When HgK2Se2SnTe2 [Fmm2] is calculated with HSE06, the calculated band gap is 1.64 eV. We ran r²SCAN+rVV10 with HSE06 band edges on the titanium (11-20)–monolayer platinum disulfide interface (remark: the sheet didn't stay whole; this method failed a lab check: a barrier's change between two contacts, against spectra) and found that its n-type SBH is 2.319 eV and its p-type SBH is 0.331 eV. We ran r2SCAN on Hf2PdN [Cmcm] and found that its longest center-to-vertex distance in the Pd coordination polyhedron is 3.395 Å. When double perovskite CoLa2O6Pt is calculated with r²SCAN+U, the linear pressure coefficient of E_g is 6.0 meV/GPa, the calculated hydrostatic deformation potential of the gap (dE_g/dlnV) is -1.00 eV, the calculated hydrostatic deformation potential of the lowest direct gap (dE/d ln V) is -0.72 eV, the volume dependence of the magnetic moment, ∂ln m/∂ln V is 0.10 and the bulk modulus is 167 GPa.